| Formula | Space group | Method | Result |
|---|---|---|---|
| K3Pb2CeSe6 | C2/m | r2SCAN+rVV10 | principal component of the electric field gradient at the lead site 0.29 ×10²¹ V/m²; EFG asymmetry (Pb) 0.43 |
| Sc₅Ge₄ | No. 92 | DFT-r2SCAN | B0 89 GPa |